Simulation summary

## InGaN2 [R3m], +0.5% uniaxial strain along [0001]
DFT (PBEsol) results
GH: 70.28 GPa
VRH-averaged elastic modulus E: 182.9 GPa
elastic constant C11: 261.7 GPa
elastic constant C12: 99.87 GPa
elastic constant C13: 85.76 GPa